orthorhombic perovskite BaPbO3
functional: r²SCAN+SOC
remark: The undoped crystal's own electrons and holes change the coefficient by 10 μV/K or more up to 10¹⁸ per cm³ at 300 K, up to 10²⁰ at 600 K and up to 10²⁰ at 900 K, and the second set's often at heavier doping and lower temperature too. Those values, of which some even have their sign reversed, hang on the gap, and on giving electrons and holes the same relaxation time. r2SCAN usually makes a gap too narrow. HSE06 gives these bands a gap of 0.49 eV
undoped carriers of each sign (300 K): 1.7e+17 per cm³
undoped carriers of each sign (600 K): 7.4e+18 per cm³
undoped carriers of each sign (900 K): 3.4e+19 per cm³

KDyS2 [R-3m], Mg on Dy's site
functional: r²SCAN+rVV10 with HSE06 band edges
emission width at 300 K (electron capture at charge 0): 0.50 eV

BaAuH3 [R3m]
functional: LDA
lowest optical phonon at the zone centre (negative if imaginary): 83.44 cm⁻¹

amorphous alumina covered by crystalline Cr3Ir, interfacial oxygen 2 nm⁻²
functional: r²SCAN with HSE06 band edges
remark: a learned potential made the glass; doubtful
hole barrier: 3.736 eV

trigonal LaYGa2Al2 [P-3m1]
functional: HSEsol
calculated band gap: 0.00 eV

tetragonal Pd5Pt3 [I-4m2]
functional: r2SCAN
Curie temperature: 198 K
mean field temperature: 255 K
Curie Weiss temperature: 254 K
magnon bandwidth: 627 meV

tetragonal MgZnSe2 [P-4m2]
functional: r²SCAN+rVV10 shifted to the HSE06 gap
onset of direct absorption at 1 per μm: 2.97 eV
calculated onset above band gap: 0.03 eV
onset of direct absorption at 10 per μm: 4.12 eV
direct absorption at 589 nm: 0.00 per μm
efficiency of an ideal solar cell 0.5 μm thick by direct absorption: 4.8 %

Cs2KRhF6 [Fm-3m], holes
functional: HSE06+SOC
remark: The holes are so heavy that they may hop rather than move in bands, which the calculation assumes
Seebeck coefficient at 300 K (doping 1e+18 per cm³): 808 μV/K
Seebeck coefficient at 300 K (doping 1e+19 per cm³): 610 μV/K
Seebeck coefficient at 300 K (doping 1e+20 per cm³): 411 μV/K
Seebeck coefficient at 300 K (doping 1e+21 per cm³): 205 μV/K

monoclinic CaNiF5 [C2/c]
functional: r²SCAN+U and HSE06
highest polar longitudinal frequency: 735 cm-1

Co5Zn [C2/m]
functional: r2SCAN
elastic constant (C11): 246 GPa
elastic constant (C12): 167 GPa
elastic constant (C13): 156 GPa
elastic constant (C22): 331 GPa
elastic constant (C23): 81.4 GPa
elastic constant (C33): 315 GPa

La2NiIr3Sb4 [P-4m2]
functional: r2SCAN
mean interband ε2 from 800 to 2500 nm: 28

triclinic C4H7Al3FN2O12P3 [P-1]
functional: r²SCAN+rVV10
mean Bader charge (Al): 2.61 e
mean Bader charge (C): 0.56 e
mean Bader charge (P): 3.93 e
mean Bader charge (O): -1.63 e
mean Bader charge (N): -1.34 e
mean Bader charge (H): 0.19 e